Compound	Space group	Theory	Remark	Result
AgSe (silver selenide)	C2/m, no. 12	optB86b-vdW	-	magnetic moment 0.00 μB/formula unit
InSBr	P21/c	DFT-r2SCAN	-	total spin moment per formula unit 0.00 μB
EuCoO3	Pnma	DFT-PBEsol	-	magnetic moment 5.99 μB per formula unit
TbMnSi (terbium manganese silicide)	Pnma, no. 62	DFT-r2SCAN	4f moments left out	total magnetic moment 0.00 μB per formula unit
NaLiN<sub>2</sub> (sodium lithium nitride)	P6<sub>3</sub>/mmc, no. 194	DFT-r2SCAN	-	magnetic moment 0.00 μB per formula unit
BaLaMnF<sub>7</sub> (barium lanthanum manganese fluoride)	P2<sub>1</sub>2<sub>1</sub>2<sub>1</sub>, no. 19	r2SCAN+U	-	magnetic moment per formula unit 0.00 μB
Zr<sub>3</sub>GeN<sub>2</sub>	P6<sub>3</sub>/mmc, no. 194	DFT-r2SCAN	-	M<sub>tot</sub> per f.u. 0.00 μB
intermetallic Hf<sub>3</sub>Rh<sub>2</sub>In<sub>3</sub>	P-62m, no. 189	DFT-r2SCAN	-	total magnetic moment 0.00 μB per formula unit
Sc4InN3	P63/mmc	DFT-r2SCAN	-	magnetic moment 0.00 μB/formula unit
intermetallic YNb<sub>2</sub>Al<sub>4</sub>	I4/mmm, no. 139	DFT-r2SCAN	-	net moment 0.00 μB/formula unit
AlBrCl<sub>4</sub>	P2/c, no. 13	rev-vdW-DF2	-	magnetic moment per formula unit 0.00 μB
Fe<sub>3</sub>P<sub>6</sub>O<sub>20</sub>	C222<sub>1</sub>, no. 20	r2SCAN+U	-	magnetic moment 6.00 μB per formula unit